First-principles data

We ran HSE06 on scottyite (BaCu₂O₇Si₂) and found that its calculated direct band gap is 4.23 eV.
When MgB2O4 (Pbcn) is calculated with HSE06, the calculated direct band gap is 7.34 eV and the calculated E_g^SOC is 7.04 eV.
When ZnWN2 (R3m) is calculated with HSE06, the calculated direct band gap is 2.53 eV.
We ran HSE06 on Cu₂DyGdO₂S₂ (No. 99) (remark: 4f levels left out) and found that its calculated direct band gap is 2.72 eV.
We ran HSE06 on As₂BCsRb₂ (No. 15) and found that its calculated direct band gap is 2.57 eV and its calculated E_g^SOC is 2.10 eV.
We ran HSE06 on CsF₂ (No. 139) and found that its calculated direct band gap is 4.41 eV.
We ran HSE06 on C₁₂H₈BrCuN₂ (No. 2) and found that its calculated direct band gap is 2.20 eV and its calculated E_g^SOC is 2.20 eV.
When Am₂Ge₂O₇ (No. 227) is calculated with HSE06, the calculated direct band gap is 2.07 eV.
When AsB₂P (No. 122) is calculated with HSEsol, the calculated direct band gap is 1.97 eV, the density ρ is 4.28 g/cm³ and the E_hull (compound itself excluded from the hull) is 4 meV atom⁻¹.
When Ag2HgGeSeS3 (Cm) is calculated with HSE06, the calculated direct band gap is 1.04 eV, the calculated E_g^SOC is 1.03 eV and the calculated min. direct gap (incl. SOC) is 1.03 eV.
Experiment gives PbS (Fm-3m) a smallest direct gap of 0.41 eV (rocksalt, 300 K) and a density of 7.597 g/cm³. We ran HSE06+D3 on galena (PbS) and found that its calculated direct band gap is 0.64 eV and its density ρ is 7.86 g/cm³.
When SiP2Se6 (R3) is calculated with HSE06, the calculated direct band gap is 1.86 eV and the calculated E_g^SOC is 1.76 eV.
We ran HSE06 on CuMo3O10·H2O (Pnma) and found that its calculated direct band gap is 3.56 eV.
When Cs2KAsCl6 (Fm-3m) is calculated with r²SCAN+rVV10, the calculated direct band gap is 3.69 eV.
We ran HSE06 on C₁₃H₆F₅NO₂ (No. 2) and found that its calculated direct band gap is 3.58 eV and its calculated E_g^SOC is 3.56 eV.
When EuINiO₆ (No. 149) is calculated with HSE06, the calculated direct band gap is 1.88 eV.
When Cl₅CsIn₂Mn (No. 140) is calculated with HSE06, the calculated direct band gap is 3.34 eV.
When Cd₂H₈K₃Rb (No. 164) is calculated with HSE06, the calculated direct band gap is 4.14 eV and the calculated E_g^SOC is 4.14 eV.
We ran HSE06 on AlF₅Pb (No. 87) and found that its calculated direct band gap is 7.01 eV, its calculated E_g^SOC is 6.31 eV and its calculated min. direct gap (incl. SOC) is 6.46 eV.
When Mo₃Se₂Te₄ (No. 156) is calculated with r²SCAN+rVV10, the calculated direct band gap is 0.38 eV and the calculated E_g^SOC is 0.30 eV.
When C₁₁H₁₀Cl₄N₂Pd (No. 2) is calculated with r²SCAN+rVV10, the calculated direct band gap is 2.61 eV.
We ran r²SCAN+rVV10 on Ba3Si4As6 (P21/m) and found that its calculated direct band gap is 0.58 eV.
When C12H2F8N2S4 (P21/c) is calculated with HSE06, the calculated direct band gap is 3.80 eV and the calculated E_g^SOC is 3.68 eV.
When Ba₂CaS₃ (No. 71) is calculated with HSE06, the calculated direct band gap is 3.21 eV and the calculated E_g^SOC is 3.07 eV.
We ran HSE06 on As₂Mg₂O₅ (No. 2) and found that its calculated direct band gap is 4.33 eV and its calculated E_g^SOC is 4.20 eV.
We ran r²SCAN+U on CoO₄RhZn (No. 74) and found that its calculated direct band gap is 1.10 eV.
We ran HSE06 on CoO₆Sr₄ (No. 167) and found that its calculated direct band gap is 2.75 eV.
We ran HSE06 on EuGeF6 (Fm-3m) and found that its calculated direct band gap is 2.44 eV.
When NaPdPaTe3 (Cmcm) is calculated with HSE06, the calculated direct band gap is 1.04 eV, the calculated E_g^SOC is 0.83 eV and the calculated min. direct gap (incl. SOC) is 1.03 eV.
We ran HSE06 on GaMg₂N₄V (No. 31) and found that its calculated direct band gap is 3.74 eV and its calculated E_g^SOC is 3.62 eV.
When Cd₂SSe₂Zn (No. 36) is calculated with HSE06, the calculated direct band gap is 2.03 eV and the calculated E_g^SOC is 1.97 eV.
We ran HSE06 on RbTlPuCl6 (P-31c) and found that its calculated direct band gap is 2.27 eV.